Simulation summary

With PET-OMat-S (machine-learned potential), we obtain for Hf5Fe4Cu in P4/mmm a unit cell volume of 157.1 Å³ and a number of formula units Z of 1.
With GGA-PBEsol, we obtain for AlIn3PAs3 in Amm2 a unit cell volume (16 atoms) of 417.3 Å³ and a volume per atom of 26.08 Å³.
Calculations on rhombohedral Cd$_5$SSe$_4$ in R3m with r²SCAN yield a unit cell volume (hexagonal axes) of 844.0 Å³, a number of formula units Z of 3 and a volume per atom of 28.13 Å³.
With GGA-PBE, we obtain for tetragonal Li$_2$ScCuAl$_4$ in P4/mmm a volume of the unit cell of 127.2 Å³ and a number of formula units Z of 1.
With r²SCAN, we obtain for ScZr2PdCu2Al3 in Amm2 a unit-cell volume (Z = 2) of 304.6 Å³.
With r²SCAN, we obtain for CaV2PdO8 in P-3 a volume of the unit cell of 160.0 Å³ and a number of atoms in the cell of 12.
Calculations on MnF2 in Pbcn with r²SCAN yield a unit cell volume of 153.0 Å³ and a number of atoms in the cell of 12.
Calculations on orthorhombic Ru$_2$Co$_3$Ga in Cmmm with PET-OMat-S (machine-learned potential) yield a cell volume of 146.9 Å³ and a number of atoms in the cell of 12.